Crystal	Space group	Case	Method	Calculated largest energy gap near the Fermi level [eV]	Calculated HOMO-LUMO gap [eV]
rhombohedral SrBi$_2$TiO$_6$	R3, #146	N replacing O ($\mathrm{N_{O}}$) (2-fold site), 16.7% N	r2SCAN+D3(BJ)	2.095	0.000